[r²SCAN] Na3CN5 (space group No. 8): volume of the conventional unit cell = 247.7 Å³, number of atoms in the cell = 18
[PET-OMat-S (machine-learned potential)] Cd2SeTe (space group No. 115): unit cell volume = 132.2 Å³, number of atoms in the cell = 4
[r²SCAN] NbMo2Ru (space group Ama2): cell volume (16 atoms) = 252.7 Å³
[BEEF-vdW] Ca6Mg2N (space group Fm-3m): volume of the conventional unit cell (Z = 4) = 1113 Å³
[SOGGA] WRuIr2 (space group I4/mmm): cell volume V (8 atoms) = 112.7 Å³, volume per atom = 14.09 Å³
[SevenNet-0 (machine-learned potential)] NbZrPb2O6 (space group No. 123): volume of the unit cell (Z = 1) = 144.4 Å³, volume per atom = 14.44 Å³
[r²SCAN] ReHfB4 (space group No. 65): volume of the unit cell = 230.4 Å³, number of formula units Z = 4
[HSE06+D3] InBiS3 (space group No. 160): volume of the unit cell (hexagonal axes) = 365.3 Å³, number of formula units Z = 3
[r²SCAN] MgGa2SnN4 (space group I-42m): unit-cell volume (Z = 2) = 201.7 Å³, volume per atom = 12.61 Å³
[optB88-vdW] TaNb6Au (space group Pm-3): volume of the conventional unit cell = 146.8 Å³, number of atoms in the cell = 8
[GGA-PBEsol] MgSnN2 (magnesium tin nitride) (space group No. 156): conventional cell volume = 56.44 Å³, number of atoms in the cell = 4
[r²SCAN] AlY3N4 (space group No. 166): unit cell volume (hexagonal axes) = 313.2 Å³, number of atoms in the cell = 24, volume per atom = 13.05 Å³
[MACE-MPA-0 (machine-learned potential)] CoMnLa2Si2 (space group No. 115): unit cell volume = 123.2 Å³, number of atoms in the cell = 6
[r²SCAN] Ni4Pd3Mn (space group No. 139): volume of the unit cell = 203.6 Å³, number of formula units Z = 2
[r²SCAN] HfPt5Si (space group P4/mmm): conventional cell volume (Z = 1) = 111.5 Å³
[HISS] In2Ni4Rh2BC (space group No. 139): cell volume (Z = 2) = 240.8 Å³, volume per atom = 12.04 Å³